Simulation summary

Hf3Co2RhGa3 [P-62m] by DFT (r2SCAN) → Ga NQCC (absolute value) 20.4 MHz, highest pure quadrupole resonance frequency of gallium 10.3 MHz
Mg₂In₃AlO₈ [C2/m] by DFT (r2SCAN) → average volume per atom 11.7 Å³ per atom